Simulation summary

Fe₂Mn₄GeSi in P4̄m2, -1.2% (001) biaxial strain; TM (remark: doubtful); theoretical band gap 0.00 eV